Computed values

At the the RPA on the bulk modulus (on r2SCAN's orbitals) level, Ba2ZnWO6 (#225) shows a bulk modulus in the random-phase approximation of 146 GPa.